r²SCAN and r²SCAN+rVV10 run on AgGaSnSe4 (#82) (remark: signs depend on the cell's orientation) finished: electrons' part of the Pockels coefficient (r41) = -3.86 pm/V, electrons' part of the Pockels coefficient (r63) = -3.91 pm/V, electrons' part of the Pockels coefficient (r51) = 0.35 pm/V, electrons' part of the Pockels coefficient (r13) = 0.35 pm/V